{"compound": "LiTi2N3", "space_group": "Cmcm", "method": "r2SCAN", "volumetric mass density [g/cc]": 3.60, "energy of cohesion [eV atom⁻¹]": 5.79}
{"compound": "Hf0.39Zr0.36La0.25OxNy glass (N/(N+O) = 0.06)", "method": "r2SCAN+rVV10", "remark": "a learned potential made the glass", "specific mass [g/cc]": 7.14}
{"compound": "YTa3N6", "space_group": "P21/m", "method": "r2SCAN", "volumetric mass density [g/cc]": 10.47, "energy relative to competing phases [meV atom⁻¹]": 58, "energy of cohesion [eV atom⁻¹]": 7.05}
{"compound": "TaCo₃", "space_group": "R3̄m, no. 166", "method": "r2SCAN", "volumetric mass density [g/cc]": 12.54, "energy relative to competing phases [meV atom⁻¹]": 21, "energy of cohesion [eV atom⁻¹]": 5.62, "DOS(EF) [per eV per atom]": 0.75, "experiment": "TaCo3 (α, Cu3Au type, Pm-3m): density 12.25 g/cm³ (X-ray density, metastable phase, X-ray diffraction)"}
{"compound": "amorphous Zn36Ga33W17In14 oxide", "method": "r2SCAN+rVV10", "remark": "a learned potential made the glass", "specific mass [g/cc]": 5.86}
{"compound": "Co₄H", "space_group": "P3̄m1, no. 164", "method": "r2SCAN", "volumetric mass density [g/cc]": 8.84, "energy of cohesion [eV atom⁻¹]": 4.20, "DOS(EF) [per eV per atom]": 0.66}
{"compound": "Ba2CuO3", "space_group": "Immm", "method": "rev-vdW-DF2", "volumetric mass density [g/cc]": 6.29, "energy relative to competing phases [meV atom⁻¹]": -38}
{"compound": "half-Heusler VFeSb", "system": "no spin", "method": "r2SCAN", "volumetric mass density [g/cc]": 7.98, "energy of cohesion [eV atom⁻¹]": 4.07}